Computed values

Task: estimate the DFT (PBEsol) result for Al2Ga3N2P3 (space group Cm, monoclinic).
Answer: conventional cell volume 319.5 Å³ and number of formula units Z 2

Task: estimate the r2SCAN meta-GGA result for Al3Pd4Ge (space group R3, rhombohedral).
Answer: conventional cell volume (hexagonal axes, 24 atoms) 349.7 Å³ and volume per atom 14.57 Å³

Q: What does DFT (PBE) give for Be3NiVTi (space group R3m, rhombohedral)?
A: The conventional cell volume (hexagonal axes, 18 atoms) is 195.1 Å³.

Task: estimate the r2SCAN+rVV10 result for PtCoW2 (space group Pmm2, orthorhombic).
Answer: conventional cell volume 56.16 Å³, number of atoms in the cell 4 and volume per atom 14.04 Å³

Q: What does r2SCAN meta-GGA give for SnIr2B2 (space group I4/mmm, tetragonal)?
A: The conventional cell volume (10 atoms) is 129.6 Å³.

Q: What does r2SCAN meta-GGA give for BaBi2O6 (space group Fddd)?
A: The conventional cell volume (72 atoms) is 1250 Å³.

Q: What does DFT (PBE) give for Sc3GaN4 (space group Pm, monoclinic)?
A: The conventional cell volume (8 atoms) is 104.2 Å³ and the volume per atom is 13.03 Å³.

Task: estimate the HSE06 hybrid DFT result for scandium tantalate (space group C2/c, monoclinic).
Answer: conventional cell volume 263.9 Å³, number of atoms in the cell 24 and volume per atom 10.99 Å³

Task: estimate the DFT (PBEsol) result for ZrFe4Pd (space group F-43m).
Answer: conventional cell volume 312.1 Å³, number of formula units Z 4 and volume per atom 13.00 Å³

Q: What does r2SCAN meta-GGA give for Zn3CdS2Te2 (space group Cmm2, orthorhombic)?
A: The conventional cell volume (16 atoms) is 404.4 Å³.

Task: estimate the DFT (PBE) result for Mn2GaAl2Si (space group P4mm).
Answer: conventional cell volume (6 atoms) 86.98 Å³ and volume per atom 14.50 Å³

Q: What does r2SCAN+rVV10 give for Ti6Al4Na2RbN13 (space group P3m1, trigonal)?
A: The conventional cell volume is 283.4 Å³ and the number of atoms in the cell is 26.

Task: estimate the r2SCAN meta-GGA result for ullmannite-type IrSbSe (space group P213).
Answer: conventional cell volume 241.7 Å³, number of formula units Z 4 and volume per atom 20.14 Å³

Q: What does EAM (force field) give for Ni4PdCo5 (space group P3m1, trigonal)?
A: The conventional cell volume (10 atoms) is 115.2 Å³.

Q: What does r2SCAN meta-GGA give for TcRb2OF4 (space group Cmc21, orthorhombic)?
A: The conventional cell volume is 642.2 Å³ and the number of atoms in the cell is 32.

Q: What does CHGNet 0.3.0 (machine-learned potential) give for cupric oxide (space group P42/mmc, tetragonal)?
A: The conventional cell volume is 44.46 Å³, the number of atoms in the cell is 4 and the volume per atom is 11.12 Å³.

Task: estimate the DFT-LDA result for ZnTi2Si (space group P4/mmm, tetragonal).
Answer: conventional cell volume 55.97 Å³ and number of atoms in the cell 4

Q: What does r2SCAN meta-GGA give for UGd2Se5 (space group Pnma, orthorhombic)?
A: The conventional cell volume (32 atoms) is 802.9 Å³ and the volume per atom is 25.09 Å³.

Q: What does r2SCAN+rVV10 give for CdK3B5O10 (space group P21/c, monoclinic) (remark: it relaxed far from the starting structure)?
A: The conventional cell volume is 997.1 Å³, the number of formula units Z is 4 and the volume per atom is 13.12 Å³.

Q: What does r2SCAN meta-GGA give for TmPm3 (space group P63/mmc, hexagonal)?
A: The conventional cell volume (Z = 2) is 274.2 Å³.

Task: estimate the DFT (PBEsol) result for Zr3As2O3 (space group Cmcm, orthorhombic).
Answer: conventional cell volume (32 atoms) 568.8 Å³

Q: What does r2SCAN+rVV10 give for GaIn2As3 (space group I-4m2, tetragonal)?
A: The conventional cell volume (Z = 2) is 314.0 Å³.

Q: What does AM05 give for gallium phosphate (space group C2221, orthorhombic)?
A: The conventional cell volume (Z = 4) is 356.5 Å³.

Q: What does r2SCAN meta-GGA give for Sc4YLa3O12 (space group Pm, monoclinic)?
A: The conventional cell volume (20 atoms) is 261.4 Å³ and the volume per atom is 13.07 Å³.